First-principles data

| Crystal | Space group | Theory | Energy offset between the first and second valence bands [eV] |
|---|---|---|---|
| MgZnSe2 | Pnma | r2SCAN+rVV10 | 0.00 |